[r²SCAN with HSE06 band edges] thortveitite (Sc2Si2O7) (space group No. 12), F-on-O substitution, lattice site 8j, frac. coords. 0.24 0.16 0.21, grown under conditions where the defect forms most readily: formation energy with Fermi level at valence band top (charge +1) = -3.23 eV, formation energy with Fermi level at valence band top (charge 0) = 1.93 eV, formation energy with Fermi level at valence band top (charge -1) = 7.24 eV
[r²SCAN+rVV10 with HSE06 band edges] Hg3CdS4 (space group No. 121), La-on-Hg substitution, 4d site at (0, 0.5, 0.25), at the chemical potential limit giving the lowest defect formation energy: formation energy with Fermi level at valence band top (charge +1) = 0.28 eV, formation energy with Fermi level at valence band top (charge 0) = 1.09 eV
[r²SCAN+rVV10 with HSE06 band edges] MgTe (space group F-43m), interstitial Te, in the growth that favours it most (remark: further charges may be stable): formation energy with Fermi level at valence band top (charge +3) = 0.61 eV, formation energy with Fermi level at valence band top (charge +2) = 0.33 eV, formation energy with Fermi level at valence band top (charge +1) = 0.99 eV, formation energy with Fermi level at valence band top (charge 0) = 1.57 eV, formation energy with Fermi level at valence band top (charge -2) = 7.77 eV
[r²SCAN with HSE06 band edges] Ca5Al2P6 (space group No. 55), vacancy on the Al sublattice, at the defect's most favorable μ limit: formation energy with Fermi level at valence band top (charge +3) = 2.31 eV, formation energy with Fermi level at valence band top (charge +2) = 2.38 eV, formation energy with Fermi level at valence band top (charge +1) = 2.08 eV, formation energy with Fermi level at valence band top (charge -1) = 3.18 eV
[r²SCAN with HSE06 band edges] BiMg2O2(PO4) (space group No. 62), Cl-on-O substitution, Wyckoff position 8d at (0.0, 0.5, 0.83), chemical potential limit that minimizes the defect formation energy: formation energy with Fermi level at valence band top (charge +1) = -0.11 eV, formation energy with Fermi level at valence band top (charge 0) = 3.99 eV, formation energy with Fermi level at valence band top (charge -1) = 8.61 eV
[r²SCAN with HSE06 band edges] YZnAsO (space group No. 129), N-on-O substitution, at the defect's most favorable μ limit: formation energy with Fermi level at valence band top (charge -1) = 1.18 eV
[r²SCAN+rVV10 with HSE06 band edges] MgCdSe2 (space group No. 160), F-on-Se substitution, 3a position (0, 0, 0.37), optimal growth conditions for forming this defect: formation energy with Fermi level at valence band top (charge +1) = 0.33 eV, formation energy with Fermi level at valence band top (charge -1) = 4.19 eV
[r²SCAN+rVV10 with HSE06 band edges] MgHg3Te4 (space group No. 215), Pm-on-Hg substitution, at the defect's most favorable μ limit: formation energy with Fermi level at valence band top (charge +1) = 0.69 eV, formation energy with Fermi level at valence band top (charge 0) = 1.46 eV
[r²SCAN with HSE06 band edges] BiSnSbO6 (space group P-31c), Mn on Sn's site, in the growth that favours it most (remark: further charges may be stable): formation energy with Fermi level at valence band top (charge -1) = 2.01 eV, formation energy with Fermi level at valence band top (charge -2) = 4.68 eV, formation energy with Fermi level at valence band top (charge -3) = 8.97 eV
[r²SCAN with HSE06 band edges] Li3SmSb2 (space group P-3m1), C on Sb's site, in the growth that favours it most: formation energy with Fermi level at valence band top (charge 0) = 1.74 eV, formation energy with Fermi level at valence band top (charge -1) = 1.74 eV
[r²SCAN+rVV10 with HSE06 band edges] Bi2O2Se (space group No. 15), O-on-Se antisite, at the defect's most favorable μ limit (remark: further charges may be stable): formation energy with Fermi level at valence band top (charge +2) = -0.72 eV, formation energy with Fermi level at valence band top (charge 0) = 0.62 eV
[r²SCAN with HSE06 band edges] ZnSc2S4 thiospinel, vacancy on the S sublattice, at the defect's most favorable μ limit (remark: further charges may be stable): formation energy with Fermi level at valence band top (charge +2) = -1.29 eV, formation energy with Fermi level at valence band top (charge +1) = 0.21 eV, formation energy with Fermi level at valence band top (charge 0) = 1.76 eV
[r²SCAN with HSE06 band edges] AgZn2InS4 (space group No. 121), Mg-on-In substitution, at the defect's most favorable μ limit (remark: further charges may be stable): formation energy with Fermi level at valence band top (charge -1) = 1.38 eV
[r²SCAN with HSE06 band edges] Sn(SO3)2 (space group No. 14), Sb-on-Sn substitution, at the defect's most favorable μ limit: formation energy with Fermi level at valence band top (charge 0) = 1.48 eV, formation energy with Fermi level at valence band top (charge -1) = 3.70 eV
[r²SCAN with HSE06 band edges] BeP2 (space group No. 15), Si-on-P substitution, Wyckoff site 4e at 0, 0.56, 0.25, growth conditions giving the lowest defect formation energy: formation energy with Fermi level at valence band top (charge 0) = 2.00 eV, formation energy with Fermi level at valence band top (charge -1) = 2.25 eV
[r²SCAN with HSE06 band edges] AgBiF4 (space group No. 123), S-on-F substitution, at the defect's most favorable μ limit: formation energy with Fermi level at valence band top (charge 0) = 3.28 eV, formation energy with Fermi level at valence band top (charge -1) = 5.13 eV